| Crystal | Symmetry | Method | Result |
|---|---|---|---|
| AgCoNiAl3 | No. 156 | PET-OMat-S (machine-learned potential) | unit-cell volume (6 atoms) 80.10 Å³ |
| Rb2MnFe(CN)6 | No. 166 | r²SCAN | cell volume V (hexagonal axes, 48 atoms) 857.8 Å³; volume per atom 17.87 Å³ |
| LuRuO4 | P21/c | r²SCAN | volume of the unit cell (Z = 2) 145.3 Å³ |
| Li2AcBSe4 | No. 121 | PET-OMat-S+D3(BJ) (machine-learned potential) | unit cell volume (Z = 2) 331.6 Å³; volume per atom 20.73 Å³ |
| sulvanite (Cu3VS4) | - | rev-vdW-DF2 | unit cell volume (Z = 1) 154.7 Å³ |
| CsNaCdSe2 | No. 119 | GGA-PBEsol | unit-cell volume (10 atoms) 297.3 Å³ |
| SrCa3GeSi3 | No. 25 | r²SCAN | cell volume 199.8 Å³; number of atoms in the cell 8 |
| KCu2InF8 | No. 97 | r2SCAN+U | conventional cell volume (24 atoms) 310.3 Å³; volume per atom 12.93 Å³ |
| Ag2HgSnS4 | No. 121 | PET-MAD-S 1.6 (machine-learned potential) | volume of the conventional unit cell 396.6 Å³; number of atoms in the cell 16; volume per atom 24.79 Å³ |
| W2SSe3 | No. 164 | PET-OMat-S+D3(BJ) (machine-learned potential) | unit-cell volume (12 atoms) 232.3 Å³ |
| TaNbCN | No. 156 | GGA-PBEsol | cell volume 43.72 Å³; number of formula units Z 1 |
| KLaSn2O6 | No. 123 | GGA-PBEsol | cell volume 134.0 Å³; number of atoms in the cell 10 |